Computed values

Q: What does r2SCAN+rVV10 with HSE06 band edges give for CsAuCl₃(001) on a Ca₄Sb₂O(001) substrate?
A: The VBM of CsAuCl₃ relative to Ca₄Sb₂O is -1.08 eV and the CBM of CsAuCl₃ relative to Ca₄Sb₂O is -1.60 eV.

Q: What does r2SCAN+rVV10 with HSE06 band edges give for P-3m1 HfS2(0001) on Pna21 ZnSiN2(100)?
A: The VBM of HfS₂ relative to ZnSiN₂ is 0.27 eV and the CBM of HfS₂ relative to ZnSiN₂ is -2.76 eV.

Task: estimate the r2SCAN+rVV10 with HSE06 band edges result for Fm-3m PbTe(100) on P-3m1 Pr2O3(0001) (remark: 4f levels left out).
Answer: VBM of PbTe relative to Pr₂O₃ 2.31 eV and CBM of PbTe relative to Pr₂O₃ -2.51 eV

Task: estimate the r2SCAN+rVV10 with HSE06 band edges result for Cs₂PbCl₆(100) on a WO₃(001) substrate.
Answer: VBM of Cs₂PbCl₆ relative to WO₃ 1.14 eV and CBM of Cs₂PbCl₆ relative to WO₃ 1.90 eV